With r²SCAN, we obtain for monoclinic WNi2Pd6 (space group C2/m, monoclinic) a net moment of 0.00 μB/atom.